First-principles data

DFT (PBEsol) gives PtCo4Al5 (P4/m) a unit cell volume (Z = 1) of 118.6 Å³. optPBE-vdW gives AgZn2AlSe4 (Fmm2, No. 42) a cell volume V (32 atoms) of 792.0 Å³. r2SCAN meta-GGA predicts that Mn4FeCo7Si4 (Amm2, No. 38) has a volume of the conventional unit cell of 347.2 Å³ and a number of atoms in the cell of 32. DFT (PBEsol) predicts that PtPdSe4 (P21/c) has a unit cell volume of 262.3 Å³ and a number of formula units Z of 2. r2SCAN+rVV10 gives Ca3UAs4 (I4/mmm) a unit cell volume (16 atoms) of 402.2 Å³. r2SCAN+U predicts that YTi15O24 (R-3, No. 148) has a conventional cell volume (hexagonal axes, Z = 3) of 1351 Å³. MS0 gives Tl3PS3 (R3m, No. 160) a unit cell volume (hexagonal axes) of 572.0 Å³ and a number of atoms in the cell of 21. r2SCAN+rVV10 predicts that Na2ScIn3Te6 (I4/mcm, No. 140) has a conventional cell volume of 1516 Å³ and a number of atoms in the cell of 48. revTPSS predicts that Ba2Ta2O7 (Fd-3m, No. 227) has a unit cell volume of 1304 Å³, a number of formula units Z of 8 and a volume per atom of 14.82 Å³. DFT (PBEsol) gives Cs2SnGeCl6 (P4/mmm, No. 123) a volume of the unit cell (10 atoms) of 309.9 Å³. r2SCAN+rVV10 predicts that Ga2AlN2As (P6_3mc, No. 186) has a unit cell volume of 183.3 Å³ and a number of formula units Z of 2. PET-OMat-S (machine-learned potential) predicts that Ce (Fm-3m, No. 225) has a volume of the unit cell of 105.6 Å³ and a number of atoms in the cell of 4. DFT (PBEsol) gives GeSi4C5 (P3m1, No. 156) a unit cell volume of 106.4 Å³, a number of formula units Z of 1 and a volume per atom of 10.64 Å³. DFT-LDA predicts that Pb2Sb2Te3S2 (Cm, No. 8) has a unit-cell volume (18 atoms) of 545.6 Å³. r2SCAN meta-GGA predicts that LaRu2In2B (P4/mmm, No. 123) has a unit cell volume of 112.4 Å³ and a number of formula units Z of 1. r2SCAN meta-GGA gives HoRhIn (P-62m) a cell volume V (9 atoms) of 187.1 Å³. rSCAN gives Ga4PAs3 (Amm2, No. 38) a conventional cell volume of 356.7 Å³ and a number of formula units Z of 2. PET-OMat-S (machine-learned potential) predicts that WGeSi (P-62m, No. 189) has a unit-cell volume (Z = 3) of 138.8 Å³ and a volume per atom of 15.43 Å³. PET-OMat-S (machine-learned potential) gives Cd3Zn4Te7 (R3m, No. 160) a cell volume V (hexagonal axes) of 1360 Å³, a number of atoms in the cell of 42 and a volume per atom of 32.38 Å³. DFT (PBE) predicts that NaCrTe3 (Cmcm, No. 63) has a volume of the unit cell (Z = 4) of 628.2 Å³ and a volume per atom of 31.41 Å³. r2SCAN meta-GGA gives Pd2Si (Fm-3m, No. 225) a conventional cell volume (12 atoms) of 184.3 Å³. r2SCAN meta-GGA gives Al2In2Sb3N (Cmm2) a unit cell volume of 416.0 Å³ and a number of formula units Z of 2. r2SCAN meta-GGA predicts that Cr2(TeO3)3 (P-3c1, No. 165) has a volume of the conventional unit cell of 893.8 Å³ and a number of formula units Z of 4. r2SCAN meta-GGA predicts that NaPtSi (P213) has a conventional cell volume of 260.5 Å³, a number of atoms in the cell of 12 and a volume per atom of 21.71 Å³. r2SCAN meta-GGA predicts that rock-salt InTe has a conventional cell volume (Z = 4) of 241.5 Å³. DFT (PBEsol) gives RuIr2Co2 (P-3m1, No. 164) a cell volume of 63.33 Å³ and a number of formula units Z of 1. r2SCAN+rVV10 predicts that ZrIrGa2 (Cmcm) has a cell volume of 263.2 Å³, a number of atoms in the cell of 16 and a volume per atom of 16.45 Å³. r2SCAN+rVV10 predicts that NpP2O6F2 (C2/m) has a volume of the conventional unit cell of 302.3 Å³ and a number of atoms in the cell of 22. r2SCAN meta-GGA gives Ca2BiVO6 (Cmc2_1, No. 36) a unit cell volume of 587.6 Å³, a number of atoms in the cell of 40 and a volume per atom of 14.69 Å³. r2SCAN meta-GGA gives Y2Co3Al9 (C2/c, No. 15) a unit cell volume of 869.7 Å³, a number of formula units Z of 4 and a volume per atom of 15.53 Å³. PET-OMAD-S (machine-learned potential) gives Ti2Rh (I4/mmm, No. 139) a unit cell volume of 88.97 Å³ and a number of atoms in the cell of 6. r2SCAN meta-GGA predicts that NbFe4In (F-43m, No. 216) has a volume of the conventional unit cell (24 atoms) of 335.0 Å³.